Computed values

Within DFT-r2SCAN, BaZnSn4 [Cmcm] is found to have a hull distance of 108 meV per atom, a cohesive energy of 3.02 eV per atom, a DOS at the Fermi level of 0.39 per eV per atom, a bare electronic specific heat coefficient γ of 5.52 mJ/(mol K²), a calculated density of 6.30 g cm⁻³ and a formation enthalpy with spin-orbit coupling of -0.262 eV per atom.